DFT results

Within DFT (r2SCAN), MgFeRhIr in F-43m is found to have a nearest-neighbour Fe–Ir distance of 2.62 Å, a nearest-neighbour Fe–Rh distance of 2.62 Å and a nearest-neighbour Mg–Rh distance of 2.62 Å.
LaNpS4Tl2 in #10 was studied in r²SCAN+rVV10, where its nearest-neighbour Np–S distance equals 2.82 Å, its nearest-neighbour La–S distance equals 2.88 Å and its nearest-neighbour Tl–S distance equals 3.22 Å.
CuPaS3 in #63 was studied in DFT (r2SCAN), where its nearest-neighbour Cu–S distance equals 2.28 Å and its nearest-neighbour Pa–S distance equals 2.70 Å.
Cu9H2O20P4 in #2 was studied in DFT (r2SCAN), where its nearest-neighbour H–O distance equals 0.99 Å, its nearest-neighbour P–O distance equals 1.53 Å and its nearest-neighbour Cu–O distance equals 1.91 Å.
MoNb2Ru in #123 was studied in DFT (r2SCAN), where its nearest-neighbour Nb–Mo distance equals 2.75 Å and its nearest-neighbour Nb–Ru distance equals 2.77 Å.
Within DFT (r2SCAN), CaPdP2O7 in Imma is found to have a nearest-neighbour P–O distance of 1.48 Å, a nearest-neighbour Pd–O distance of 2.03 Å and a nearest-neighbour Ca–O distance of 2.28 Å.
K2TaWO6 in Fm-3m was studied in r²SCAN+U, where its nearest-neighbour W–O distance equals 1.96 Å, its nearest-neighbour Ta–O distance equals 2.00 Å and its nearest-neighbour K–O distance equals 2.80 Å.
C16H12N2S3 in P-1 was studied in r²SCAN+rVV10, where its nearest-neighbour C–H distance equals 1.08 Å, its nearest-neighbour C–N distance equals 1.29 Å, its nearest-neighbour C–C distance equals 1.39 Å and its nearest-neighbour C–S distance equals 1.73 Å.
Within r²SCAN+U, C6Li4O18V3 in #2 is found to have a nearest-neighbour C–O distance of 1.26 Å, a nearest-neighbour Li–O distance of 1.89 Å and a nearest-neighbour V–O distance of 2.02 Å.
TlLaS2 in R-3m was studied in r²SCAN+rVV10, where its nearest-neighbour La–S distance equals 2.90 Å and its nearest-neighbour Tl–S distance equals 3.26 Å.
Within r²SCAN+rVV10, AgCl6Cs2Eu in #225 is found to have a nearest-neighbour Ag–Cl distance of 2.65 Å, a nearest-neighbour Eu–Cl distance of 2.69 Å and a nearest-neighbour Cs–Cl distance of 3.78 Å.
Within r²SCAN+rVV10, C26H38N6Ni in #12 is found to have a nearest-neighbour H–C distance of 1.08 Å, a nearest-neighbour N–C distance of 1.17 Å and a nearest-neighbour Ni–C distance of 1.83 Å.
Within r²SCAN+U, Ba4NiTc2O12 in R-3m is found to have a nearest-neighbour Tc–O distance of 1.82 Å, a nearest-neighbour Ni–O distance of 2.10 Å and a nearest-neighbour Ba–O distance of 2.81 Å.
Within r²SCAN+rVV10, Rb4Se5S3 in C2/m is found to have a nearest-neighbour Se–S distance of 2.20 Å, a nearest-neighbour Se–Se distance of 2.36 Å and a nearest-neighbour Rb–S distance of 3.19 Å.
Within DFT (r2SCAN), Ir2MgTa2 in #127 is found to have a nearest-neighbour Ta–Ir distance of 2.67 Å and a nearest-neighbour Mg–Mg distance of 2.96 Å.
Within r²SCAN+rVV10, Cs4Ce3PuSe8 in R-3m is found to have a nearest-neighbour Pu–Se distance of 2.97 Å, a nearest-neighbour Ce–Se distance of 2.99 Å and a nearest-neighbour Cs–Se distance of 3.60 Å.
Within r²SCAN+rVV10, CeNa2PaSe4 in #10 is found to have a nearest-neighbour Pa–Se distance of 2.91 Å, a nearest-neighbour Ce–Se distance of 2.98 Å and a nearest-neighbour Na–Se distance of 2.99 Å.
AlC2Hf4N in #194 was studied in DFT (r2SCAN), where its nearest-neighbour Hf–C distance equals 2.26 Å, its nearest-neighbour Hf–N distance equals 2.31 Å and its nearest-neighbour Hf–Al distance equals 2.98 Å.
Na3NpPa2Se6 in #12 was studied in r²SCAN+rVV10, where its nearest-neighbour Na–Se distance equals 2.89 Å, its nearest-neighbour Pa–Se distance equals 2.89 Å and its nearest-neighbour Np–Se distance equals 2.92 Å.
Within DFT (r2SCAN), BHO3Yb in #14 is found to have a nearest-neighbour H–O distance of 1.01 Å, a nearest-neighbour B–O distance of 1.36 Å and a nearest-neighbour Yb–O distance of 2.33 Å.
Within DFT (r2SCAN), aluminum vanadate in #30 is found to have a nearest-neighbour V–O distance of 1.72 Å and a nearest-neighbour Al–O distance of 1.87 Å.
Na4Mn2(P2O7)F6 in P2/c was studied in r²SCAN+U, where its nearest-neighbour P–O distance equals 1.50 Å, its nearest-neighbour Mn–F distance equals 1.84 Å, its nearest-neighbour Na–F distance equals 2.28 Å and its nearest-neighbour Na–O distance equals 2.30 Å.
As2Cs2Se9Sn in #4 was studied in r²SCAN+rVV10, where its nearest-neighbour Se–Se distance equals 2.33 Å, its nearest-neighbour As–Se distance equals 2.34 Å, its nearest-neighbour Sn–Se distance equals 2.68 Å and its nearest-neighbour Cs–Se distance equals 3.58 Å.
Within DFT (r2SCAN), PdS4Ti2 in #12 is found to have a nearest-neighbour Ti–S distance of 2.41 Å and a nearest-neighbour Pd–S distance of 2.50 Å.